Calculated properties

rhombohedral K2RbSbBr6 [R3], neutral missing potassium atom (site 1 of 2), 40-atom supercell, elemental reference states by r2SCAN+D3(BJ) → defect formation energy 4.5 eV
amorphous Hf51Al34Ti15 oxide by r2SCAN+rVV10 (remark: a learned potential made the glass) → harmonic heat capacity (100 K) 0.136 J/(g K), harmonic heat capacity (150 K) 0.215 J/(g K), harmonic heat capacity (200 K) 0.280 J/(g K), harmonic heat capacity (250 K) 0.331 J/(g K), harmonic heat capacity (300 K) 0.370 J/(g K), harmonic heat capacity (400 K) 0.421 J/(g K)